Simulation summary

Crystal; System; Functional; Ionization energy [eV]
ordered Sn0.5Ge0.5S2; 2D sheet; DFT-r2SCAN; 6.84